Q: What does MACE-MPA-0 (machine-learned potential) give for the (11-20) surface of Co3Cu4 (R3m) (5.0 Å film)?
A: The surface energy is 1.9 J/m².

Task: estimate the r2SCAN+rVV10 result for Pd (111)/YAlO3 (100).
Answer: spacing 1.95 Å

Task: estimate the r²SCAN result for PdCu3Ga8 (P4/mmm, No. 123).
Answer: formation energy -0.2 eV per atom

Task: estimate the HSE result for ThReBr (P-3m1, No. 164).
Answer: calculated band gap 0.0 eV